Simulation summary

With SevenNet-0 (machine-learned potential), we obtain for TiMo (Cmmm) a volume of the unit cell of 64.22 Å³, a number of atoms in the cell of 4 and a volume per atom of 16.05 Å³.
With DFT-LDA, we obtain for SnO2 (P6_222) a cell volume V (Z = 3) of 199.7 Å³ and a volume per atom of 22.19 Å³.
Calculations on GeHfN2O (Cm) with GGA-PBE yield a volume of the unit cell (Z = 4) of 322.2 Å³ and a volume per atom of 16.11 Å³.
With r2SCAN+rVV10, we obtain for PdTe6Br2 (P-1) a unit-cell volume of 273.3 Å³, a number of formula units Z of 1 and a volume per atom of 30.37 Å³.
With AM05, we obtain for Fr2KScBr2Cl4 (I4/mmm) a cell volume V of 711.8 Å³, a number of formula units Z of 2 and a volume per atom of 35.59 Å³.
Calculations on sphalerite ZnTe with HSEsol yield a cell volume V (Z = 4) of 224.1 Å³.
With SevenNet-l3i5 (machine-learned potential), we obtain for MnTe (P6_3/mmc) a unit-cell volume (Z = 2) of 69.14 Å³.
Calculations on Ag2TeS (Cmc21) with r2SCAN+rVV10 yield a unit-cell volume of 387.8 Å³, a number of atoms in the cell of 16 and a volume per atom of 24.24 Å³.
With GGA-PBEsol, we obtain for HfZrZn2 (P4/mmm) a cell volume V of 70.24 Å³ and a number of formula units Z of 1.
Calculations on Hf2Ru12P7 (P-6) with r²SCAN yield a volume of the conventional unit cell of 289.0 Å³ and a number of atoms in the cell of 21.
With r2SCAN+rVV10, we obtain for GeSb4S7 (P-3m1) a unit cell volume (12 atoms) of 282.7 Å³.
With r²SCAN, we obtain for Pt3Sb (Cmmm) a unit cell volume (Z = 2) of 135.8 Å³.
Calculations on Bi2SbSe3 (P-3m1) with DFT-LDA yield a volume of the unit cell of 155.0 Å³, a number of formula units Z of 1 and a volume per atom of 25.84 Å³.
With OFR2, we obtain for CaVCrB6 (Imm2) a unit cell volume of 169.0 Å³, a number of formula units Z of 2 and a volume per atom of 9.390 Å³.
With r²SCAN, we obtain for Tl2PuO2F4 (C2/m) a unit cell volume of 317.9 Å³ and a number of atoms in the cell of 18.
Calculations on In3GaN4 (P-43m) with GFN1-xTB (tight binding) yield a unit cell volume of 128.5 Å³ and a number of formula units Z of 1.
With r²SCAN, we obtain for Ti4MoC4N (R-3m) a unit cell volume (hexagonal axes) of 300.3 Å³, a number of formula units Z of 3 and a volume per atom of 10.01 Å³.
Calculations on Cr2CoNi5 (I4/mmm) with r²SCAN (remark: doubtful) yield a unit cell volume of 176.3 Å³ and a number of atoms in the cell of 16.
Calculations on Ti5NbIn2 (I4/mmm) with r²SCAN yield a volume of the unit cell of 293.6 Å³, a number of formula units Z of 2 and a volume per atom of 18.35 Å³.
With HSE, we obtain for KSbTeO6 (Imma) a unit cell volume of 520.6 Å³ and a number of atoms in the cell of 36.
Calculations on chalcopyrite CdSnAs2 with GGA-PBE yield a volume of the conventional unit cell (16 atoms) of 476.9 Å³.
With r²SCAN, we obtain for Zr5OsTe3 (C2/m) a unit cell volume of 866.5 Å³, a number of atoms in the cell of 36 and a volume per atom of 24.07 Å³.
Calculations on LiAgB2Te4 (I-4) with GGA-PBEsol yield a unit cell volume (16 atoms) of 369.1 Å³.
With MACE-MPA-0 (machine-learned potential), we obtain for LiYSe2 (R-3m) a conventional cell volume (hexagonal axes) of 281.2 Å³ and a number of atoms in the cell of 12.
Calculations on MnCo2Sn3 (Cmmm) with r2SCAN+rVV10 yield a unit cell volume (Z = 2) of 209.9 Å³.
Calculations on CaZrTiPt2 (I-4m2) with PET-OMAD-S (machine-learned potential) yield a unit cell volume (Z = 2) of 212.3 Å³.
With r²SCAN, we obtain for K3TlAl4Te8 (Cc) a cell volume V (64 atoms) of 2289 Å³.
Calculations on NbAl3 (P4/mmm) with OFR2 yield a volume of the conventional unit cell (Z = 1) of 65.15 Å³ and a volume per atom of 16.29 Å³.
With GGA-PBEsol, we obtain for MgCd2Zn3S6 (P3m1) a unit-cell volume (Z = 1) of 258.0 Å³ and a volume per atom of 21.50 Å³.
Calculations on AgBrCl (P2_1/m) with r2SCAN+D3(BJ) yield a unit cell volume (6 atoms) of 154.0 Å³.
With r²SCAN, we obtain for rock-salt SrTe a conventional cell volume (8 atoms) of 301.9 Å³ and a volume per atom of 37.74 Å³.
Calculations on baddeleyite TiO2 with PET-OMAD-S (machine-learned potential) yield a unit-cell volume of 114.4 Å³ and a number of atoms in the cell of 12.